Simulation summary

Ir4Sn3Ge [Pm] / r2SCAN meta-GGA / electronic DOS at the Fermi energy: 0.36 per eV per atom